[r2SCAN+rVV10] La4SbAsSe2 [P2/m] (remark: metallic, and in good metals electrons carry most of the heat): bulk-to-shear modulus ratio = 1.79, longitudinal sound velocity = 4.38 km s⁻¹, speed of sound (transverse waves) = 2.48 km s⁻¹, Debye velocity = 2.76 km s⁻¹, T_Debye = 264 K, κ_min = 0.54 W m-1 K-1
[r²SCAN] Ta2NbRu [P4/mmm] (remark: metallic, and in good metals electrons carry most of the heat): bulk-to-shear modulus ratio = 2.40, longitudinal sound velocity = 5.12 km s⁻¹, speed of sound (transverse waves) = 2.65 km s⁻¹, Debye velocity = 2.97 km s⁻¹, T_Debye = 345 K, κ_min = 0.88 W m-1 K-1
[r²SCAN] MnAgAu [I4mm] (remark: metallic, and in good metals electrons carry most of the heat): bulk-to-shear modulus ratio = 4.01, longitudinal sound velocity = 3.56 km s⁻¹, speed of sound (transverse waves) = 1.54 km s⁻¹, Debye velocity = 1.74 km s⁻¹, T_Debye = 202 K, κ_min = 0.56 W m-1 K-1
[r²SCAN] ilmenite-type magnesium metastannate: bulk-to-shear modulus ratio = 1.89, longitudinal sound velocity = 6.97 km s⁻¹, speed of sound (transverse waves) = 3.88 km s⁻¹, Debye velocity = 4.32 km s⁻¹, T_Debye = 573 K, κ_min = 1.6 W m-1 K-1
[r²SCAN] PdAg6Au [P-6m2] (remark: metallic, and in good metals electrons carry most of the heat): bulk-to-shear modulus ratio = 3.43, longitudinal sound velocity = 3.76 km s⁻¹, speed of sound (transverse waves) = 1.72 km s⁻¹, Debye velocity = 1.94 km s⁻¹, T_Debye = 225 K, κ_min = 0.61 W m-1 K-1
[r2SCAN+U] NiMn5(PO4)6 [R3]: bulk-to-shear modulus ratio = 1.58, longitudinal sound velocity = 7.23 km s⁻¹, speed of sound (transverse waves) = 4.24 km s⁻¹, Debye velocity = 4.70 km s⁻¹, T_Debye = 616 K, κ_min = 1.7 W m-1 K-1
[r²SCAN] MnFe5 [Cmmm] (remark: metallic, and in good metals electrons carry most of the heat): bulk-to-shear modulus ratio = 2.36, longitudinal sound velocity = 5.57 km s⁻¹, speed of sound (transverse waves) = 2.90 km s⁻¹, Debye velocity = 3.25 km s⁻¹, T_Debye = 419 K, κ_min = 1.2 W m-1 K-1
[r²SCAN] Ti2Ni9Si [P4/mmm] (remark: metallic, and in good metals electrons carry most of the heat): bulk-to-shear modulus ratio = 1.99, longitudinal sound velocity = 6.74 km s⁻¹, speed of sound (transverse waves) = 3.70 km s⁻¹, Debye velocity = 4.12 km s⁻¹, T_Debye = 551 K, κ_min = 1.6 W m-1 K-1
[r²SCAN] V3Co2Rh3 [Immm] (remark: metallic, and in good metals electrons carry most of the heat): bulk-to-shear modulus ratio = 2.22, longitudinal sound velocity = 5.80 km s⁻¹, speed of sound (transverse waves) = 3.08 km s⁻¹, Debye velocity = 3.44 km s⁻¹, T_Debye = 438 K, κ_min = 1.2 W m-1 K-1
[r2SCAN+rVV10] K4ZnAs2 [R-3m]: bulk-to-shear modulus ratio = 2.19, longitudinal sound velocity = 3.40 km s⁻¹, speed of sound (transverse waves) = 1.81 km s⁻¹, Debye velocity = 2.02 km s⁻¹, T_Debye = 183 K, κ_min = 0.36 W m-1 K-1
[r²SCAN] Hf4C2Bi [R-3m] (remark: metallic, and in good metals electrons carry most of the heat): bulk-to-shear modulus ratio = 2.32, longitudinal sound velocity = 4.10 km s⁻¹, speed of sound (transverse waves) = 2.15 km s⁻¹, Debye velocity = 2.40 km s⁻¹, T_Debye = 275 K, κ_min = 0.69 W m-1 K-1
[r2SCAN+U] TbCrTeO6 [P-31c]: bulk-to-shear modulus ratio = 2.05, longitudinal sound velocity = 6.46 km s⁻¹, speed of sound (transverse waves) = 3.51 km s⁻¹, Debye velocity = 3.92 km s⁻¹, T_Debye = 505 K, κ_min = 1.4 W m-1 K-1